{"formula": "amorphous InGaZnO4", "case": "sodium-for-zinc substitution (NaZn)", "xc": "hybrid DFT (HSE06)", "remark": "this method failed its lab check; a learned potential made the glass", "site-to-site standard deviation of the ε(0/-1) transition level relative to the valence band maximum [eV]": 0.17}
{"formula": "a-Ga40O60 (at.%)", "case": "interstitial nitrogen atom", "xc": "hybrid DFT (HSE06)", "remark": "this method failed its lab check; a learned potential made the glass; often metastable", "site-to-site standard deviation of the ε(-1/-2) transition level relative to the valence band maximum [eV]": 0.52}
{"formula": "a-Zr33.33O66.67 (at.%)", "case": "oxygen self-interstitial", "xc": "hybrid DFT (HSE06)", "remark": "this method failed its lab check; a learned potential made the glass", "site-to-site standard deviation of the ε(+1/0) transition level relative to the valence band maximum [eV]": 0.27, "site-to-site standard deviation of the ε(0/-1) transition level relative to the valence band maximum [eV]": 0.37, "site-to-site standard deviation of the ε(-1/-2) transition level relative to the valence band maximum [eV]": 0.19, "site-to-site standard deviation of the ε(0/-2) transition level relative to the valence band maximum [eV]": 0.26}
{"formula": "amorphous AlN", "case": "Ge on Al's site", "xc": "hybrid DFT (HSE06)", "remark": "this method failed its lab check in oxides; a learned potential made the glass", "site-to-site standard deviation of the ε(+1/0) transition level relative to the valence band maximum [eV]": 0.51, "site-to-site standard deviation of the ε(0/-1) transition level relative to the valence band maximum [eV]": 0.68, "site-to-site standard deviation of the ε(+1/-1) transition level relative to the valence band maximum [eV]": 0.53}
{"formula": "a-Si36.36N18.18O45.45 (at.%)", "case": "nitrogen self-interstitial", "xc": "hybrid DFT (HSE06)", "remark": "this method failed its lab check in oxides; a learned potential made the glass; HSE06 spreads holes too much in silica", "site-to-site standard deviation of the ε(+1/0) transition level relative to the valence band maximum [eV]": 0.48, "site-to-site standard deviation of the ε(0/-1) transition level relative to the valence band maximum [eV]": 0.76, "site-to-site standard deviation of the ε(-1/-2) transition level relative to the valence band maximum [eV]": 0.84}
{"formula": "a-La40O60 (at.%)", "case": "boron-for-lanthanum substitution", "xc": "hybrid DFT (HSE06)", "remark": "this method failed its lab check; a learned potential made the glass; the carrier often lies away from the defect", "site-to-site standard deviation of the ε(+1/0) transition level relative to the valence band maximum [eV]": 0.22, "site-to-site standard deviation of the ε(0/-1) transition level relative to the valence band maximum [eV]": 0.18}
{"formula": "a-Zr18.18Al18.18O63.64 (at.%)", "case": "missing aluminum atom", "xc": "hybrid DFT (HSE06)", "remark": "this method failed its lab check; a learned potential made the glass", "site-to-site standard deviation of the ε(-1/-2) transition level relative to the valence band maximum [eV]": 0.44, "site-to-site standard deviation of the ε(-2/-3) transition level relative to the valence band maximum [eV]": 0.35, "site-to-site standard deviation of the ε(-1/-3) transition level relative to the valence band maximum [eV]": 0.34}
{"formula": "a-La18.18Si18.18O63.64 (at.%)", "case": "electrons trapped by the film itself", "xc": "hybrid DFT (HSE06)", "remark": "this method failed its lab check; a learned potential made the glass", "site-to-site standard deviation of the ε(0/-1) transition level relative to the valence band maximum [eV]": 0.28, "site-to-site standard deviation of the ε(-1/-2) transition level relative to the valence band maximum [eV]": 0.33, "site-to-site standard deviation of the ε(0/-2) transition level relative to the valence band maximum [eV]": 0.22}